Calculations on simple cubic germanium in Pm-3m with PET-OMat-S (machine-learned potential) yield a cell volume V (1 atom) of 19.74 Å³. Calculations on EuFe2P2 in I4/mmm with r2SCAN meta-GGA yield a cell volume V of 165.7 Å³, a number of atoms in the cell of 10 and a volume per atom of 16.57 Å³. With rev-vdW-DF2, we obtain for indium(III) telluride in Cmc21 a cell volume V (20 atoms) of 683.0 Å³. With DFT (PBE), we obtain for molybdenum in Im-3m a cell volume V of 31.50 Å³ and a number of atoms in the cell of 2. With r2SCAN meta-GGA, we obtain for Mg6PtZn5 in P2/m a cell volume V of 202.7 Å³ and a number of formula units Z of 1. Calculations on AuIn5 in P4/mmm with DFT (PBEsol) yield a cell volume V of 142.5 Å³, a number of formula units Z of 1 and a volume per atom of 23.75 Å³. With BEEF-vdW, we obtain for ordered YCuSnSe2.5S0.5 in P1 a cell volume V (12 atoms) of 299.5 Å³. With r2SCAN meta-GGA, we obtain for IrRhCdIn in F-43m a cell volume V (16 atoms) of 262.8 Å³. Calculations on CsCu3S2 in P-3m1 with DFT (PBE) yield a cell volume V of 171.7 Å³ and a number of atoms in the cell of 6. Calculations on ZrW2 in Fd-3m with PBE+rVV10L yield a cell volume V (24 atoms) of 445.7 Å³. With r²SCAN+D3(BJ), we obtain for C2N2S in Pbca a cell volume V of 677.6 Å³ and a number of atoms in the cell of 40. Calculations on ZrPtSi in Pnma with r2SCAN meta-GGA yield a cell volume V (Z = 4) of 196.3 Å³ and a volume per atom of 16.36 Å³.